Computed values

optB88-vdW predicts that In2Al4P5Bi [P3m1] has a D(E) averaged from about 0.4 eV below to about 0.4 eV above EF of 0.064 states/eV per atom.

DFT-LDA gives a substitutional cobalt impurity at the platinum site in SrPt2GaAl [I-4m2] (1 in 10) a D(E) averaged from about 0.4 eV below to about 0.4 eV above EF of 0.513 states/eV per atom.

rVV10 predicts that La10CuAu [I4/mmm] has a D(E) averaged from about 0.4 eV below to about 0.4 eV above EF of 1.472 states/eV per atom.

MS-B86bl predicts that a neutral native tin interstitial in AuIn2Sn2Sb [R-3m] (24-atom cell) (remark: doubtful: the cells may differ in a second way, such as a distortion that only some of them made, so their differences needn't come from the stated change) has a D(E) averaged from about 0.4 eV below to about 0.4 eV above EF of 0.423 states/eV per atom.

BLYP gives Zr3Ni4Ge2Si2 [Immm] a D(E) averaged from about 0.4 eV below to about 0.4 eV above EF of 0.414 states/eV per atom.

mBEEF predicts that Y3RhPd2Sn3 [P31m] has a D(E) averaged from about 0.4 eV below to about 0.4 eV above EF of 0.392 states/eV per atom.

optPBE-vdW gives a substitutional zinc impurity at the copper site (site 1 of 2) in enargite-type Cu3SbS4 (1 in 12) a D(E) averaged from about 0.4 eV below to about 0.4 eV above EF of 0.350 states/eV per atom.

SOGGA predicts that Nb5SiAs2 [C2/c] has a D(E) averaged from about 0.4 eV below to about 0.4 eV above EF of 0.559 states/eV per atom.